DFT results

TiAgRu2 (I-4m2) by PBEsol -> formation enthalpy 0.06 eV atom⁻¹
TmCuPb (P63mc) by r2SCAN -> formation enthalpy -0.48 eV atom⁻¹
Bi1 F3 (Ama2, No. 40) by PBEsol -> formation enthalpy -2.40 eV atom⁻¹; vs measured: Bi1 F3 (phase not stated): formation enthalpy = -887 kJ/mol (298 K)
tetragonal SrC₂ (I4/mmm, No. 139) by r2SCAN -> formation enthalpy -0.22 eV atom⁻¹; vs measured: formation enthalpy = -18 kcal/mol, or -0.26 eV/atom (298 K)
Nd1 Sb1 Te3 Y1 (Pmm2, No. 25) by r2SCAN -> formation enthalpy -1.37 eV atom⁻¹
Ga3 Hf2 Zr2 (P6/mmm, No. 191) by r2SCAN -> formation enthalpy -0.55 eV atom⁻¹
VReTcP (I-4) by r2SCAN -> formation enthalpy -0.50 eV atom⁻¹
Zr3Te4F4 (P3m1) by r2SCAN+D4 -> formation enthalpy -2.05 eV atom⁻¹
Ti3Pd5 (P4/mmm) by r2SCAN -> formation enthalpy -0.63 eV atom⁻¹
Ge6 Mo1 V6 (P6/mmm, No. 191) by r2SCAN -> formation enthalpy -0.27 eV atom⁻¹
NaCuNb2O6 (C2/m) by r2SCAN -> formation enthalpy -2.43 eV atom⁻¹
F8 Pb1 Pt1 (P1, No. 1) by r2SCAN -> formation enthalpy -1.72 eV atom⁻¹